Simulation summary

Compound	Symmetry	Functional	Result
ordered Sn0.6Si0.4	Imm2, #44	DFT-HSE06	unit cell volume (20 atoms) 570.0 Å³
zinc-blende CdSe	F-43m	DFT-r2SCAN	unit cell volume 231.2 Å³; number of formula units Z 4
Co4Sn5	P-4c2, #116	DFT-r2SCAN	unit cell volume (Z = 4) 643.7 Å³; volume per atom 17.88 Å³
LiCa2Si	Fm-3m, #225	DFT-r2SCAN	unit cell volume 385.6 Å³; number of formula units Z 4
CdAg5	F-43m	DFT-HSE06	unit cell volume 469.8 Å³; number of formula units Z 4
Cr5B3	I4/mcm	MACE-MPA-0 (machine-learned potential)	unit cell volume (32 atoms) 293.0 Å³
CaFe8As24	Pm-3, #200	DFT-r2SCAN	unit cell volume 574.5 Å³; number of formula units Z 1; volume per atom 17.41 Å³
YScTa2Ge2	P4mm, #99	DFT-r2SCAN	unit cell volume 120.5 Å³; number of atoms in the cell 6
Cs2LiRhF6	Fm-3m, #225	DFT-r2SCAN	unit cell volume 623.8 Å³; number of formula units Z 4
In2Pb	Fm-3m, #225	DFT-PBE	unit cell volume 405.8 Å³; number of formula units Z 4
tetragonal CsAuBr3 perovskite	I4/mmm	r²SCAN+rVV10	unit cell volume (20 atoms) 663.8 Å³
Hf2ZrO6	P-31m	r²SCAN+D4	unit cell volume (Z = 1) 127.4 Å³; volume per atom 14.16 Å³